Computed values

Within DFT (PBEsol), orthorhombic Al₃P₂As (Imm2) is found to have a unit-cell volume (Z = 2) of 254.9 Å³.

monoclinic LiSe (C2/m) was studied in r2SCAN+D4, where its unit-cell volume (24 atoms) equals 523.4 Å³.

cubic InTa₃N₄ (Pm-3m) was studied in DFT (r2SCAN), where its unit-cell volume (Z = 1) equals 89.60 Å³ and its volume per atom equals 11.20 Å³.

CuGa2Si2As5 (P1) was studied in hybrid DFT (HSE06), where its unit-cell volume (Z = 1) equals 215.4 Å³.

rhombohedral KNaLiAs (R3m) was studied in DFT (PBEsol), where its unit-cell volume (hexagonal axes) equals 329.2 Å³, its number of formula units Z equals 3 and its volume per atom equals 27.43 Å³.

Within PET-MAD-S 1.6+D3(BJ) (machine-learned potential), monoclinic tricalcium tungstate (C2/m) is found to have a unit-cell volume of 258.6 Å³ and a number of atoms in the cell of 20.

Within rVV10, trigonal Ti₃SSe₃Te₂ (P3m1) is found to have a unit-cell volume (9 atoms) of 216.1 Å³.

Within DFT (r2SCAN), trigonal Sr₃Mg₂Cu₂P₄ (P-3m1) is found to have a unit-cell volume of 239.5 Å³ and a number of formula units Z of 1.